Interstitial Co diffusion in zincblende boron arsenide (neutral charge state, unpaired electrons: 1) was studied in RPA+ on HSE06's orbitals (remark: this method missed its lab check), where its activation energy for 3D migration equals 1.46 eV.